Computed values

Pd2ZrHf3 (P4mm, #99) / r²SCAN / mean Bader basin volume (Hf): 17.4 Å³ / mean Bader basin volume (Zr): 17.0 Å³ / mean Bader basin volume (Pd): 22.6 Å³
C4H2N2NiO5S (P21, #4) / r2SCAN+rVV10 / electron mass (along b): 6.1 m_e / electron mass (along a): 36 m_e
Zn2TiHf (P4/mmm, #123) / r²SCAN / states at Fermi level with spin-orbit coupling: 0.24 per eV per atom / cohesive energy with spin-orbit coupling: 3.63 eV/atom
GaPt8La3 (R3m, #160) / r²SCAN / reflectance (450 nm): 53 % / reflectance (550 nm): 54 % / reflectance (633 nm): 52 % / reflectance (650 nm): 51 %